First-principles data

1. BeNaAgSiSe4 (space group I-4): DFT-PBEsol (remark: doubtful: the cell and its end members may not have kept one structure) ΔE_mix vs. I-4 BeAg2SiSe4 and I-4 BeNa2SiSe4 28.18 meV/atom